{"compound": "YNi₄Cu₈", "space_group": "I4/mmm, #139", "method": "DFT-r2SCAN", "energy above hull [meV/atom]": 35, "cohesive energy [eV/atom]": 4.24, "states at Fermi level [per eV per atom]": 0.48, "unenhanced Sommerfeld coefficient [mJ/(mol K²)]": 14.7, "density [g/cm³]": 8.54}
{"compound": "V₅Ru₆Pd", "space_group": "Immm, #71", "method": "DFT-r2SCAN", "energy above hull [meV/atom]": 61, "cohesive energy [eV/atom]": 5.68, "states at Fermi level [per eV per atom]": 0.72, "unenhanced Sommerfeld coefficient [mJ/(mol K²)]": 20.4, "density [g/cm³]": 9.87}
{"compound": "Y₃CSb", "space_group": "P4/mbm, #127", "method": "DFT-r2SCAN", "energy above hull [meV/atom]": 46, "cohesive energy [eV/atom]": 5.29, "states at Fermi level [per eV per atom]": 0.72, "unenhanced Sommerfeld coefficient [mJ/(mol K²)]": 8.55, "density [g/cm³]": 5.75, "formation energy with spin-orbit coupling [eV/atom]": -0.788}
{"compound": "Sr₂Ir₃ZnGa₄", "space_group": "P4̄m2, #115", "method": "DFT-r2SCAN", "energy above hull [meV/atom]": 67, "cohesive energy [eV/atom]": 4.32, "states at Fermi level [per eV per atom]": 0.45, "unenhanced Sommerfeld coefficient [mJ/(mol K²)]": 10.6, "density [g/cm³]": 9.47, "formation energy with spin-orbit coupling [eV/atom]": -0.530}
{"compound": "Mn3Pd4Al", "space_group": "I4/mmm", "method": "DFT-r2SCAN", "energy above hull [meV/atom]": 28, "cohesive energy [eV/atom]": 4.32, "states at Fermi level [per eV per atom]": 0.30, "unenhanced Sommerfeld coefficient [mJ/(mol K²)]": 5.68, "density [g/cm³]": 8.73}
{"compound": "Ti₃Zn₄Ga₂", "space_group": "C2/m, #12", "method": "DFT-r2SCAN", "energy above hull [meV/atom]": 34, "cohesive energy [eV/atom]": 3.19, "states at Fermi level [per eV per atom]": 0.47, "unenhanced Sommerfeld coefficient [mJ/(mol K²)]": 9.99, "density [g/cm³]": 6.70}
{"compound": "Pt₁₂Zn₃Ga", "space_group": "P4/mmm, #123", "method": "DFT-r2SCAN", "energy above hull [meV/atom]": 8, "cohesive energy [eV/atom]": 5.10, "states at Fermi level [per eV per atom]": 0.80, "unenhanced Sommerfeld coefficient [mJ/(mol K²)]": 30.1, "density [g/cm³]": 18.27, "formation energy with spin-orbit coupling [eV/atom]": -0.358}
{"compound": "NiRhS4", "space_group": "P21/c", "method": "DFT-r2SCAN", "energy above hull [meV/atom]": 48, "cohesive energy [eV/atom]": 4.10, "states at Fermi level [per eV per atom]": 0.46, "unenhanced Sommerfeld coefficient [mJ/(mol K²)]": 6.54, "density [g/cm³]": 5.19}
{"compound": "HfSi2", "space_group": "Fddd", "experimental value": "HfSi2 (C49, Cmcm): density 7.97 g/cm³", "method": "DFT-r2SCAN", "energy above hull [meV/atom]": 88, "cohesive energy [eV/atom]": 5.72, "states at Fermi level [per eV per atom]": 0.29, "unenhanced Sommerfeld coefficient [mJ/(mol K²)]": 2.04, "density [g/cm³]": 8.12, "formation energy with spin-orbit coupling [eV/atom]": -0.485}
{"compound": "Sb₄As₂Se₃", "space_group": "C2/m, #12", "method": "r²SCAN+rVV10", "energy above hull [meV/atom]": 76, "cohesive energy [eV/atom]": 2.91, "states at Fermi level [per eV per atom]": 0.04, "unenhanced Sommerfeld coefficient [mJ/(mol K²)]": 0.81, "density [g/cm³]": 5.83, "formation energy with spin-orbit coupling [eV/atom]": -0.086}
{"compound": "Ba5P5Br3", "space_group": "C2/m", "method": "r²SCAN+rVV10", "energy above hull [meV/atom]": 5, "cohesive energy [eV/atom]": 4.21, "states at Fermi level [per eV per atom]": 0.13, "unenhanced Sommerfeld coefficient [mJ/(mol K²)]": 4.0, "density [g/cm³]": 4.24}
{"compound": "Zr₂VMn₃", "space_group": "R3̄m, #166", "method": "DFT-r2SCAN", "energy above hull [meV/atom]": 0.0, "cohesive energy [eV/atom]": 4.46, "states at Fermi level [per eV per atom]": 0.50, "unenhanced Sommerfeld coefficient [mJ/(mol K²)]": 7.14, "density [g/cm³]": 6.61}
{"compound": "Sc₃PtGe₃", "space_group": "C2/m, #12", "method": "DFT-r2SCAN", "energy above hull [meV/atom]": 20, "cohesive energy [eV/atom]": 5.18, "states at Fermi level [per eV per atom]": 0.42, "unenhanced Sommerfeld coefficient [mJ/(mol K²)]": 6.86, "density [g/cm³]": 7.04, "formation energy with spin-orbit coupling [eV/atom]": -0.979}
{"compound": "KPbCo₂Cl₈", "space_group": "R3̄, #148", "method": "r²SCAN+U+rVV10", "energy above hull [meV/atom]": 106, "states at Fermi level [per eV per atom]": 0.43, "unenhanced Sommerfeld coefficient [mJ/(mol K²)]": 12.2, "density [g/cm³]": 3.39, "formation energy with spin-orbit coupling [eV/atom]": -1.144}
{"compound": "VPd", "space_group": "P4/mmm, #123", "method": "DFT-r2SCAN", "energy above hull [meV/atom]": 37, "cohesive energy [eV/atom]": 4.61, "states at Fermi level [per eV per atom]": 1.09, "unenhanced Sommerfeld coefficient [mJ/(mol K²)]": 5.16, "density [g/cm³]": 9.02}
{"compound": "Pt2SbTe2", "space_group": "P63/mmc", "method": "r²SCAN+rVV10", "energy above hull [meV/atom]": 31, "cohesive energy [eV/atom]": 4.42, "states at Fermi level [per eV per atom]": 0.34, "unenhanced Sommerfeld coefficient [mJ/(mol K²)]": 3.95, "density [g/cm³]": 10.99, "formation energy with spin-orbit coupling [eV/atom]": -0.384}